* Mo3W4 (I4/mmm, No. 139), +2% uniaxial strain along [110], other dimensions held: PET-MAD-S 1.6 (machine-learned potential) energy relative to the unstrained cell 6.662 meV/atom, uniaxial stress, positive in tension 6.752 GPa
* As5Ga3In2 (Imm2, No. 44), +1% biaxial strain in the (001) plane: r2SCAN energy relative to the unstrained cell 1.483 meV/atom, mean in-plane stress, positive in tension 0.999 GPa
* NaGaAs (C2/m), -3% biaxial strain in the (001) plane: LDA energy relative to the unstrained cell 10.39 meV/atom, mean in-plane stress, positive in tension -2.608 GPa
* Cd5STe4 (R3m), +0.8% uniaxial strain along [1-100]: Stillinger-Weber (force field) energy relative to the unstrained cell 0.388 meV/atom, uniaxial stress, positive in tension 0.495 GPa
* trigonal Se (P3121), -3% biaxial strain in the (10-10) plane, other dimensions held: rev-vdW-DF2 energy relative to the unstrained cell 14.48 meV/atom, mean in-plane stress, positive in tension -3.195 GPa
* H2CdO2 (Cm), +3% biaxial strain in the (001) plane, other dimensions held: BEEF-vdW energy relative to the unstrained cell 4.078 meV/atom, mean in-plane stress, positive in tension 2.288 GPa
* antiperovskite OSnSr3, -3% biaxial strain in the (001) plane: LDA energy relative to the unstrained cell 19.07 meV/atom, mean in-plane stress, positive in tension -4.317 GPa
* GeSi3Sn6 (R3m, No. 160), +1% uniaxial strain along [11-20]: PBEsol energy relative to the unstrained cell 0.744 meV/atom, uniaxial stress, positive in tension 0.824 GPa